Np2Rh2In [P4/mbm] by r²SCAN → volume of the unit cell 214.2 Å³, number of atoms in the cell 10
TiNb2C3 [C2/m] by r²SCAN → unit cell volume (24 atoms) 261.6 Å³
cubic BN by TPSS → volume of the conventional unit cell (Z = 4) 47.65 Å³, volume per atom 5.956 Å³
Li$_{2}$CuTaO$_{4}$ [P2$_{1}$/c] by r²SCAN → unit-cell volume (32 atoms) 335.7 Å³
Ca$_{2}$AlSbO$_{6}$ [P2$_{1}$/c] by r²SCAN → volume of the conventional unit cell 220.4 Å³, number of atoms in the cell 20
GeSi$_{5}$C$_{5}$Sn [Cm] by MACE-MPA-0 (machine-learned potential) → unit cell volume (24 atoms) 312.7 Å³, volume per atom 13.03 Å³
Na2GeSe3 [C2/m] by r²SCAN → unit-cell volume (Z = 4) 685.2 Å³
Mg5Pd4Co [P4/mmm] by EAM (force field) → cell volume V 177.5 Å³, number of atoms in the cell 10